Calculated properties

Q: What does PET-OMAD-S+D3(BJ) (machine-learned potential) give for Al4GaAsSb4 [No. 44]?
A: The conventional cell volume is 536.6 Å³, the number of formula units Z is 2 and the volume per atom is 26.83 Å³.

Q: What does r²SCAN give for Ti3Ge [I-4]?
A: The conventional cell volume (32 atoms) is 536.0 Å³.

Task: estimate the HSE06+D3 result for Sb2SeS2 [No. 62].
Answer: conventional cell volume (Z = 4) 524.6 Å³

Q: What does PET-MAD-S 1.6 (machine-learned potential) give for TaCsH6 [No. 148] (remark: doubtful)?
A: The conventional cell volume (hexagonal axes) is 633.9 Å³ and the number of atoms in the cell is 24.

Task: estimate the r²SCAN+rVV10 result for SrI2·H2O [No. 62].
Answer: conventional cell volume 536.2 Å³, number of formula units Z 4 and volume per atom 22.34 Å³

Q: What does PET-OMat-S (machine-learned potential) give for Ni2TaSi2 [No. 139]?
A: The conventional cell volume (10 atoms) is 128.9 Å³.

Q: What does PET-OMat-S (machine-learned potential) give for SnZnAuZr [No. 47]?
A: The conventional cell volume is 77.51 Å³ and the number of formula units Z is 1.

Q: What does PBE+D3(BJ) give for Cu4C2N3F3 [P-62m]?
A: The conventional cell volume is 156.1 Å³, the number of formula units Z is 1 and the volume per atom is 13.01 Å³.

Task: estimate the r²SCAN+rVV10 result for C5H4NI [No. 43].
Answer: conventional cell volume 1119 Å³ and number of atoms in the cell 88

Q: What does PBE give for tetragonal Pt2Si?
A: The conventional cell volume is 94.77 Å³ and the number of formula units Z is 2.

Q: What does optB88-vdW give for CoBr2 [P-3m1]?
A: The conventional cell volume is 72.45 Å³, the number of formula units Z is 1 and the volume per atom is 24.15 Å³.

Task: estimate the r²SCAN result for VNb4CN4 [No. 187].
Answer: conventional cell volume (Z = 1) 105.5 Å³ and volume per atom 10.55 Å³

Q: What does PBE give for AlInO3 [No. 194]?
A: The conventional cell volume is 114.1 Å³ and the number of atoms in the cell is 10.

Task: estimate the PBEsol result for Hf3SnO8 [Amm2].
Answer: conventional cell volume 263.8 Å³, number of formula units Z 2 and volume per atom 10.99 Å³

Q: What does PBEsol give for VGeSi [No. 43]?
A: The conventional cell volume (24 atoms) is 320.0 Å³ and the volume per atom is 13.33 Å³.

Task: estimate the r²SCAN result for beta-CrHgO4.
Answer: conventional cell volume 360.2 Å³, number of atoms in the cell 24 and volume per atom 15.01 Å³

Task: estimate the r²SCAN+rVV10 result for Mo3KTe3 [No. 176].
Answer: conventional cell volume 369.3 Å³ and number of atoms in the cell 14

Q: What does PBE+D3(BJ) give for CdTe?
A: The conventional cell volume (8 atoms) is 281.2 Å³.

Task: estimate the HISS result for PdRbCsH4 [No. 119].
Answer: conventional cell volume 325.7 Å³ and number of atoms in the cell 14

Task: estimate the r²SCAN+U result for ZrNiO3 [No. 63].
Answer: conventional cell volume 203.0 Å³ and number of formula units Z 4

Task: estimate the r²SCAN result for InBi3Ag3S8 [No. 166].
Answer: conventional cell volume (hexagonal axes) 1021 Å³ and number of formula units Z 3

Task: estimate the LDA result for ZnSr2O3 [No. 71].
Answer: conventional cell volume (12 atoms) 171.0 Å³

Task: estimate the r²SCAN result for Cd2RbCsBr6 [No. 225].
Answer: conventional cell volume 1351 Å³ and number of atoms in the cell 40

Q: What does r²SCAN give for MgRuSb [P4/nmm]?
A: The conventional cell volume is 117.3 Å³, the number of atoms in the cell is 6 and the volume per atom is 19.55 Å³.